| compound | symmetry | functional | result |
|---|---|---|---|
| Zn4S3Se | I4/mmm | HSE06 | volume 17 Å³ per atom |
| Cr2Nb2C3 | #166 | r2SCAN+rVV10 | magnetic moment 0.0 μB per atom |
| C12H44Cl2MnN8O10 | #2 | r2SCAN+U+rVV10 | calculated least direct gap 3.87 eV |
| SnC | P42/mnm | HSE06 | calculated band gap 1.9 eV |